With DFT-PBEsol, we obtain for Pd2P4S5O7 [#1] (remark: doubtful: the cell and its end members may not have kept one structure) an energy of mixing from PdP2O6 and PdP2S6 in the Pmna structure of -4.719 meV/atom.